| formula | space group | case | functional | remark | result |
|---|---|---|---|---|---|
| InTa2S6 | P-3m1, No. 164 | - | r2SCAN meta-GGA | - | E_form -1.0 eV/atom |
| La4PdO7 | C2/m, No. 12 | (010) slab, terminated by La4PdO7 over La4PdO7, from the bulk band edges | r2SCAN meta-GGA | - | surface IP 4.0 eV |
| LuBiO3 | Pnma, No. 62 | (010) slab, terminated by half a plane of BiO over O, from the bulk band edges | r2SCAN meta-GGA | - | E_vac − E_CBM 1.6 eV |
| K3InNp2S6 | C2/m | - | r2SCAN+rVV10 | - | main component Vzz of the EFG tensor at In 0.41 ×10²¹ V/m²; (Vxx − Vyy)/Vzz at the In site 0.28; In quadrupolar coupling magnitude 7.65 MHz; highest nuclear quadrupole resonance frequency of indium 1.27 MHz |
| Cu2ZnGeSe2S2 | Pmn21, No. 31 | Li incorporated on the Zn sublattice, at the defect's most favorable μ limit | r2SCAN with HSE06 band edges | - | defect formation energy at the valence band maximum (q = 0) 0.71 eV; defect formation energy at the valence band maximum (q = -1) 0.77 eV |
| FrTlS4 | P1, No. 1 | - | r2SCAN+rVV10 | - | E_form -0.5 eV/atom |
| Ba3Sr3Sb2N2 | P63/mmc, No. 194 | holes | r2SCAN + spin-orbit coupling | The undoped crystal's own electrons and holes change the coefficient by 10 μV/K or more up to 10¹⁸ per cm³ at 900 K, and the second set's often at heavier doping and lower temperature too. Those values hang on the gap, and on giving electrons and holes the same relaxation time. r2SCAN usually makes a gap too narrow. HSE06 gives these bands a gap of 1.25 eV | thermopower S with 1e+18 carriers/cm³ at 900 K 521 μV/K; thermopower S with 1e+19 carriers/cm³ at 900 K 374 μV/K; thermopower S with 1e+20 carriers/cm³ at 900 K 205 μV/K |
| CdZn4S4Te | R3m | - | r2SCAN meta-GGA | - | lowest zone-center optical phonon frequency (negative if imaginary) 34.02 cm⁻¹ |
| Se | P3221, No. 154 | - | r2SCAN+rVV10 | - | electron mass m* in the basal (ab) plane 0.74 m₀; conduction-band effective mass along c 0.28 m₀ |
| MgMnP2O7 | P-1, No. 2 | - | r2SCAN+U | - | distance between the nearest phosphorus and oxygen atoms 1.50 Å; distance between the nearest magnesium and oxygen atoms 2.02 Å; distance between the nearest manganese and oxygen atoms 2.02 Å |
| KCu2NbSe4 | Ama2, No. 40 | - | r2SCAN+rVV10 | - | K/G 2.18; longitudinal speed of sound 3.05 km/s; transverse acoustic velocity 1.62 km/s; average sound speed v_avg 1.82 km/s; Debye temperature TD 184 K; κ_min 0.41 W/(m·K) |
| Gd2TeS2 | P-3m1 | at 300 K | r2SCAN+rVV10 | - | median heat-carrier MFP 24 nm; median group velocity vg of the heat carriers 1.9 km/s; median heat-carrier lifetime 13 ps |